Computed values

## barium lanthanum titanium oxide BaLaTiO4 [P4/nmm, #129], double counting: following, kelvin: 600
PBEsol+DMFT at 600 K, paramagnetic results
paramagnet's gap by DMFT: 0.0 eV
mass enhancement by DMFT: 2.5
electronic heat capacity coefficient γ by DMFT, per formula unit: 25.6 mJ/(mol K²)
paramagnet's largest lasting local moment along one axis by DMFT: 0.6 μB
largest instantaneous local moment along one axis by DMFT: 1.32 μB

## RhSi2P2 [Cc]
the learned potential PET-MAD, at its own relaxed structure and not DFT's results
volume in a learned potential, at its own relaxed structure: 16.72 Å³ per atom
formation energy in a learned potential, at its own relaxed structures: -0.463 eV per atom
energy above rivals in a learned potential, at its own relaxed structures: 68 meV per atom